Calculated properties

## Li2NaAs (Fm-3m)
r2SCAN+rVV10 results
conventional cell volume: 258.7 Å³
number of atoms in the cell: 16